Computed values

When CaCrTaO5 (C2/c) is calculated with r2SCAN, the total spin moment is 0.00 μB/formula unit. We ran r2SCAN on BaHfRuO6 (P312) and found that its total spin moment is 2.00 μB/formula unit. We ran HSE06 on Ca2TiReO6 (P21/c) and found that its total spin moment is 0.00 μB/formula unit. We ran r2SCAN on CdCN2 (I-42d) and found that its total spin moment is 0.00 μB/formula unit. When ferroelectric LiNbO3 (R3c) is calculated with PBE, the total spin moment is 0.00 μB/formula unit. We ran r2SCAN on Ni9Zn7B4 (Pm) and found that its total spin moment is 0.00 μB/formula unit. When LiAgCrF6 (C2/c) is calculated with r2SCAN+U, the total spin moment is 4.00 μB/formula unit. We ran r2SCAN on BaGa2SiS6 (P1) and found that its total spin moment is 0.00 μB/formula unit. When Mg2ZrMnN4 (P2/m) is calculated with HSE06 (remark: another spin order may be lower), the total spin moment is 3.00 μB/formula unit. We ran r2SCAN on Ni2Pt3 (Cmmm) and found that its total spin moment is 2.83 μB/formula unit. We ran r2SCAN+D3(BJ) on VZrTi2N4 (C2/m) (remark: another spin order may be lower) and found that its total spin moment is 1.47 μB/formula unit. When Ni6ZnPb (P-6m2) is calculated with v2-sregTM (remark: another spin order may be lower), the total spin moment is 1.46 μB/formula unit. When Ti4Cd3B6 (P-6m2) is calculated with r2SCAN, the total spin moment is 0.00 μB/formula unit. When Sc4O4SeS2 (Pc) is calculated with r2SCAN, the total spin moment is 0.00 μB/formula unit. When titanium monoboride (TiB) (R-3m) is calculated with r2SCAN, the total spin moment is 0.00 μB/formula unit. We ran r2SCAN on CsIn3O5 (Pnma) and found that its total spin moment is 0.00 μB/formula unit. When Ra3Er4O9 (R-3) is calculated with r2SCAN (remark: 4f moments left out), the total spin moment is 0.00 μB/formula unit. When FeCu3C6N6 (P-31m) is calculated with PBEsol (remark: another spin order may be lower), the total spin moment is 1.00 μB/formula unit. We ran r2SCAN on BaBiRuO6 (P312) and found that its total spin moment is 0.00 μB/formula unit. When aluminum monosulfide (AlS) (P63/mmc) is calculated with HSE06+D3, the total spin moment is 0.00 μB/formula unit. When LaCrH6 (R-3m) is calculated with PBEsol (remark: not the ground state), the total spin moment is 3.00 μB/formula unit. We ran HSE06 on V2WTiO8 (Pm) (remark: another spin order may be lower) and found that its total spin moment is 3.0 μB/formula unit. When Ni7CuN2 (P4/mmm) is calculated with LAK (remark: another spin order may be lower), the total spin moment is 3.49 μB/formula unit. We ran r2SCAN on Fe3Cr8S16 (I-42d) (remark: the magnetic order is undecided) and found that its total spin moment is 10.00 μB/formula unit.